DFT results

Compound; Space group; Case; Functional; Result
AgCu2Sn; I-4m2; with the lattice vectors of AgCu2Al; r2SCAN; "basal-plane ρλ 9.856 10⁻¹⁶ Ω m²; ρ_0 × λ (∥ c) 9.842 10⁻¹⁶ Ω m²"
InRh2Si; P4/mmm; with the lattice vectors of MgRh2Si; r2SCAN; "basal-plane ρλ 12.04 10⁻¹⁶ Ω m²; ρ_0 × λ (∥ c) 12.20 10⁻¹⁶ Ω m²"
MgLaIrGe2; I-4m2; -; PBEsol; "basal-plane ρλ 23.10 10⁻¹⁶ Ω m²; ρ_0 × λ (∥ c) 19.62 10⁻¹⁶ Ω m²; polycrystalline Poisson's ratio ν (Hill average) 0.271; v_L (polycrystal) 4.680 km/s; isotropic aggregate V_S 2.623 km/s; Debye temperature derived from elastic moduli 324.5 K"
LaMgPt; P4/nmm; -; PBEsol; "basal-plane ρλ 11.54 10⁻¹⁶ Ω m²; ρ_0 × λ (∥ c) 24.81 10⁻¹⁶ Ω m²; polycrystalline Poisson's ratio ν (Hill average) 0.396; v_L (polycrystal) 3.415 km/s; isotropic aggregate V_S 1.418 km/s; Debye temperature derived from elastic moduli 168.2 K"
Al2Ir2La; I4/mmm; -; PBEsol; "basal-plane ρλ 21.86 10⁻¹⁶ Ω m²; ρ_0 × λ (∥ c) 8.338 10⁻¹⁶ Ω m²; polycrystalline Poisson's ratio ν (Hill average) 0.308; v_L (polycrystal) 4.406 km/s; isotropic aggregate V_S 2.322 km/s; Debye temperature derived from elastic moduli 291.7 K"
AlMo2Ru; P4mm; -; r2SCAN; "basal-plane ρλ 10.30 10⁻¹⁶ Ω m²; ρ_0 × λ (∥ c) 13.70 10⁻¹⁶ Ω m²"
AgBaPdZn; R3m; -; r2SCAN; "basal-plane ρλ 15.45 10⁻¹⁶ Ω m²; ρ_0 × λ (∥ c) 43.64 10⁻¹⁶ Ω m²"
Au3In; I4/mmm; -; r2SCAN; "basal-plane ρλ 9.086 10⁻¹⁶ Ω m²; ρ_0 × λ (∥ c) 10.92 10⁻¹⁶ Ω m²"
Ag2LaMg; R-3m; -; r2SCAN; "basal-plane ρλ 9.722 10⁻¹⁶ Ω m²; ρ_0 × λ (∥ c) 18.96 10⁻¹⁶ Ω m²"